| crystal | theory | crystal density [g/cc] | decomposition energy (negative if stable) [meV per atom] |
|---|---|---|---|
| tetragonal KCrF3 | r2SCAN+U | 3.35 | 47 |